According to DFT (r2SCAN), ZnAu7Ag4 (#2) has a field gradient Vzz (Zn) of -6.42 ×10²¹ V/m², a field gradient's asymmetry (Zn) of 0.44, a quadrupole coupling size (Zn) of 18.9 MHz and a highest NQR line (Zn) of 5.49 MHz.
At the r²SCAN+U level, W2La5O12 (#12) shows a density of 7.13 g/cm³ and an energy above competing phases of 29 meV/atom.
At the r²SCAN+rVV10 level, Pt(111) on HfO2(−111) (baddeleyite structure) shows a spacing of 1.66 Å.
At the DFT (PBEsol) level, CuTbAs2 (#129) shows a net moment of 1.51 μB/atom.
According to DFT (r2SCAN), In5N2PAs2 (#8) has a volume of 21.9 Å³/atom.
At the DFT (r2SCAN) level, Ba2Au4Ge3Bi (P-4m2) shows a wavelength (dip in reflectance) of 610 nm and a reflectance (dip in reflectance) of 44 %.
According to r²SCAN+rVV10, Pu2I3F (C2/m) has an energy above hull of 68 meV/atom, a cohesive energy of 4.03 eV/atom, a density of 7.00 g/cm³ and a formation energy with spin-orbit coupling of -1.829 eV/atom.
According to DFT (r2SCAN), In3Zr2Mg (#65) has a colour CIELAB (L*) of 76, a colour CIELAB (a*) of -1, a colour CIELAB (b*) of -3 and a colour CIELAB (C*) of 3.